ZnIn2Se4 (R3m) (+1% biaxial strain in the (0001) plane) was studied in rev-vdW-DF2, where its energy relative to the unstrained cell equals 1.466 meV/atom and its mean in-plane stress, positive in tension equals 0.917 GPa. uranic oxide (C2/c) was studied in r2SCAN, where its formation energy equals -3.20 eV/atom. Experiment gives UO3 (γ) a formation enthalpy of -1223.8 kJ/mol (298.15 K). Within r2SCAN, Ca8AuIn2 (C2/m) is found to have an electrons per atom (filled shells, Au 5d) of 9.8, a band centre from the Fermi level (filled shells, Au 5d) of -4.53 eV, an electrons per atom (filled shells, In 5s) of 1.7, a band centre from the Fermi level (filled shells, In 5s) of -5.16 eV, an electrons per atom (filled shells, In 5p) of 3.9 and a band centre from the Fermi level (filled shells, In 5p) of -1.09 eV. BaAs2O6 (P-31m) (at 300 K) was studied in r2SCAN, where its median speed (heat carriers along the worst direction) equals 2.2 km/s and its median lifetime (heat carriers along the worst direction) equals 16 ps. Within r2SCAN with HSE06 band edges, interstitial Hf in Hf3SnO8 (P2) (remark: further charges may be stable) is found to have a zero phonon line (hole capture at charge +2) of 2.75 eV, a relaxation energy (hole capture at charge +2) of 1.09 eV, a mean phonon energy (hole capture at charge +2) of 65 meV, a lower bound on the Huang Rhys factor (hole capture at charge +2) of 16.8, a classical barrier to nonradiative capture (hole capture at charge +2) of 0.63 eV and an emission peak if radiative (hole capture at charge +2) of 1.66 eV. CoW2Cl10 (Cc) was studied in r2SCAN+U+rVV10 and HSE06, where its largest longitudinal e equals 0.01 C/m², its largest longitudinal d equals 0.3 pC/N, its largest shear d equals 0.6 pC/N, its size of hydrostatic d equals 0.4 pC/N, its largest longitudinal g equals 4.8 mV m/N and its largest thickness coupling k2 equals 0.0 %. Within r2SCAN, Zr4PtGa3 (Pmm2) is found to have an electrons per atom (filled shells, Zr 4d) of 3.0, a band centre from the Fermi level (filled shells, Zr 4d) of -1.86 eV, an electrons per atom (filled shells, Pt 5d) of 8.8, a band centre from the Fermi level (filled shells, Pt 5d) of -4.19 eV, an electrons per atom (filled shells, Ga 4s) of 1.1 and a band centre from the Fermi level (filled shells, Ga 4s) of -6.68 eV. In3AlP2Sb2 (P3m1) was studied in HISS, where its lowest optical phonon at the zone centre (negative if imaginary) equals 31.93 cm⁻¹. Within r2SCAN, Y2Ni3RuGe4 (P-4m2) is found to have an elastic constant (C11) of 233 GPa, an elastic constant (C12) of 82.3 GPa, an elastic constant (C13) of 107 GPa, an elastic constant (C33) of 217 GPa, an elastic constant (C44) of 77.3 GPa and an elastic constant (C66) of 68.5 GPa. Within HSE06+D3, bismuth tellurium chloride (P6_3mc) is found to have a volume of 31.2 Å³/atom. Within r2SCAN+rVV10, C22H30MnN12O8 (P-1) is found to have an energy above hull of 190 meV/atom, a cohesive energy of 4.75 eV/atom and a density of 1.63 g/cm³. Cr4GeS8 (F-43m) (for T = 300 K) was studied in r2SCAN, where its median free path (heat carriers) equals 130 nm, its median speed (heat carriers) equals 3.1 km/s and its median lifetime (heat carriers) equals 38 ps.